Task: estimate the G₀W₀@r2SCAN result for Mg2Ni2Sn (space group P-3m1).
Answer: inelastic lifetime τ of 2 eV electrons in the G0W0 approximation 5.7 fs, G0W0 electron inelastic mean free path at 2 eV 5.2 nm, G0W0 electron inelastic mean free path at 5 eV 2.04 nm, τ<sub>h</sub> at 2 eV (G₀W₀) 2.7 fs and G0W0 hole inelastic mean free path at 2 eV 0.3 nm